DFT results

| Formula | Symmetry | System | Functional | Remark | Result |
|---|---|---|---|---|---|
| zinc-blende AlP | F-43m | C on P's site | HSE06 | - | transition level above valence band (0/-1) 0.14 eV; transition level below conduction band (0/-1) 2.15 eV |
| brownmillerite Sr2ScGaO5 | - | antisite Sr on the Sc sublattice | r²SCAN with HSE06 band edges | further charges may be stable | transition level above valence band (0/-1) 1.09 eV; transition level below conduction band (0/-1) 3.42 eV |
| bixbyite dysprosium sesquioxide | - | Zn interstitial | r²SCAN with HSE06 band edges | 4f levels left out | transition level above valence band (+2/0) 4.20 eV; transition level below conduction band (+2/0) 1.28 eV; transition level above valence band (0/-1) 4.85 eV; transition level below conduction band (0/-1) 0.63 eV; transition level above valence band (-1/-2) 5.26 eV; transition level below conduction band (-1/-2) 0.22 eV |
| InSbSe | No. 8 | H interstitial | r²SCAN+rVV10 with HSE06 band edges | - | transition level above valence band (+1/-1) 0.96 eV; transition level below conduction band (+1/-1) 0.55 eV |
| orthorhombic calcium titanium trioxide | No. 62 | native Ti interstitial | HSE06 | By its imaginary polar vibration the perfect crystal would distort at 0 K, and these numbers are for the undistorted form | transition level above valence band (+4/+3) 3.59 eV; transition level below conduction band (+4/+3) 0.34 eV |
| HgCd2S3 | Cc | interstitial H | r²SCAN+rVV10 with HSE06 band edges | - | transition level above valence band (+1/0) 1.51 eV; transition level below conduction band (+1/0) 0.01 eV |
| cubic ZnIn2S4 | Fd-3m | In on Zn's site | DD-RSH-CAM | further charges may be stable | transition level above valence band (+1/-1) 2.69 eV; transition level below conduction band (+1/-1) 0.08 eV |
| Ba3Sc(CO3)F7 | No. 63 | O-site Cl, Wyckoff position 8g (0.1, 0.59, 0.25) | DD-RSH-CAM | further charges may be stable | transition level above valence band (+1/-1) 5.85 eV; transition level below conduction band (+1/-1) 4.59 eV |
| wurtzite ZnO | P63mc | interstitial Cu | HSE06 | - | transition level above valence band (+2/+1) 0.69 eV; transition level below conduction band (+2/+1) 1.84 eV; transition level below conduction band (+1/0) 0.03 eV |
| ferroelectric orthorhombic hafnium(IV) oxide | - | complex formed by Hf-site Si and Hf-site Ta | HSE06 | some electrons of Si_Hf–Ta_Hf(-4) may be the host's own; the host may rearrange around Si_Hf–Ta_Hf(-4) | transition level above valence band (-2/-4) 5.44 eV; transition level below conduction band (-2/-4) 0.65 eV |
| Y2OS2 | No. 14 | Y-site Mg, 4e Wyckoff site, (x, y, z) = (0.08, 0.14, 0.32) | DD-RSH-CAM | further charges may be stable | transition level above valence band (0/-1) 0.52 eV; transition level below conduction band (0/-1) 3.53 eV |
| magnesium germanium nitride | No. 122 | vacancy on the Mg sublattice | r²SCAN with HSE06 band edges | further charges may be stable | transition level above valence band (+4/+3) 0.30 eV; transition level below conduction band (+4/+3) 3.66 eV; transition level above valence band (+3/+2) 0.36 eV; transition level below conduction band (+3/+2) 3.60 eV; transition level above valence band (+2/0) 0.55 eV; transition level below conduction band (+2/0) 3.41 eV |
| CsCuS4 | No. 19 | vacancy on the S sublattice, 4a (0.18, 0.9, 0.1) | HSE06 | - | transition level above valence band (+1/0) 0.12 eV; transition level below conduction band (+1/0) 2.72 eV; transition level above valence band (0/-1) 1.99 eV; transition level below conduction band (0/-1) 0.85 eV; transition level above valence band (-1/-2) 2.16 eV; transition level below conduction band (-1/-2) 0.68 eV |
| Y(CN2)F | No. 11 | N-site Si, 2e Wyckoff site, (x, y, z) = (0.56, 0.25, 0.78) | HSE06 | further charges may be stable | transition level above valence band (+3/+2) 1.59 eV; transition level below conduction band (+3/+2) 2.96 eV; transition level above valence band (+2/+1) 1.93 eV; transition level below conduction band (+2/+1) 2.63 eV; transition level above valence band (+1/0) 2.06 eV; transition level below conduction band (+1/0) 2.50 eV |
| Zn2Sn2As3P | C2 | O on As's site, site 4c at 0.25 0.74 0.78 | HSE06 | further charges may be stable | transition level above valence band (+1/-1) 0.55 eV; transition level below conduction band (+1/-1) 0.42 eV |
| CaMg3SiN4 | I41/a | Mn on Mg's site, site 16f at 0.02 0.09 0.06 | r²SCAN with HSE06 band edges | - | transition level above valence band (+3/+2) 0.38 eV; transition level below conduction band (+3/+2) 3.33 eV; transition level above valence band (0/-1) 3.32 eV; transition level below conduction band (0/-1) 0.38 eV |
| amorphous HfSiO4 | - | O-site Cl, site average | HSE06 | this method failed its lab check; a learned potential made the glass | transition level above valence band (+1/0) 4.94 eV; transition level below conduction band (+1/0) 1.00 eV |
| beta-gallium sesquioxide | No. 12 | H interstitial | HSE06 | at or just beyond a band edge in HSE06 | transition level above valence band (+1/-1) 4.40 eV; transition level below conduction band (+1/-1) -0.21 eV |
| Cu2BeSiSe4 | No. 121 | H interstitial | r²SCAN with HSE06 band edges | - | transition level above valence band (+1/-1) 0.54 eV; transition level below conduction band (+1/-1) 1.16 eV |
| BiSnSbO6 | No. 149 | vacancy on the Sb sublattice | r²SCAN with HSE06 band edges | further charges may be stable | transition level above valence band (0/-1) 0.75 eV; transition level below conduction band (0/-1) 2.70 eV; transition level above valence band (-1/-2) 1.00 eV; transition level below conduction band (-1/-2) 2.45 eV; transition level above valence band (-2/-3) 1.13 eV; transition level below conduction band (-2/-3) 2.32 eV |
| PdGeSeS2 | C2/m | Ge on Pd's site | DD-RSH-CAM | further charges may be stable | transition level above valence band (+1/0) 0.83 eV; transition level below conduction band (+1/0) 1.65 eV |
| Ga4TiO8 | C2/m | Cl on O's site, site 4i at 0.44 0 0.08 | r²SCAN with HSE06 band edges | further charges may be stable | transition level above valence band (+1/0) 3.48 eV; transition level below conduction band (+1/0) 0.78 eV |
| yttrium orthoscandate | No. 185 | Y-site Zr, 2a (0, 0, 0) | HSE06 | further charges may be stable | transition level above valence band (+1/0) 4.54 eV; transition level below conduction band (+1/0) 0.34 eV |
| Ba6Sc2Al4O15 | No. 13 | Ba-site La, Wyckoff position 4g (0.5, 0.25, 0.58) | r²SCAN with HSE06 band edges | - | transition level above valence band (+1/0) 4.83 eV |